Computed values

Within HSE06 hybrid DFT, tetragonal CdZrAs2O8 (space group I-4m2) is found to have a volume of the unit cell (24 atoms) of 293.3 Å³.

Within r2SCAN meta-GGA, HfSnO4 (space group R-3m) is found to have a volume of the unit cell (hexagonal axes, 18 atoms) of 194.2 Å³ and a volume per atom of 10.79 Å³.

Within SevenNet-l3i5 (machine-learned potential), ZrIrCoAl (space group F-43m) is found to have a volume of the unit cell of 244.2 Å³ and a number of formula units Z of 4.

Within r2SCAN meta-GGA, hexagonal intermetallic ThFe3Ni2 (space group P6/mmm) is found to have a volume of the unit cell of 89.10 Å³ and a number of formula units Z of 1.

Within DFT-LDA, orthorhombic ZrSPo (space group Pnma) is found to have a volume of the unit cell (Z = 4) of 310.5 Å³ and a volume per atom of 25.87 Å³.

Within r2SCAN+rVV10, tetragonal Ba2IrCuN (barium iridium copper nitride) (space group P4/mmm) is found to have a volume of the unit cell (5 atoms) of 121.6 Å³.

rhombohedral LaRhB (lanthanum rhodium boride) (space group R3m) was studied in r2SCAN meta-GGA, where its volume of the unit cell (hexagonal axes, Z = 3) equals 162.6 Å³.

tetragonal HfTa4C5 (tetratantalum hafnium pentacarbide) (space group I4/m) was studied in GGA-PBEsol, where its volume of the unit cell equals 223.0 Å³, its number of formula units Z equals 2 and its volume per atom equals 11.15 Å³.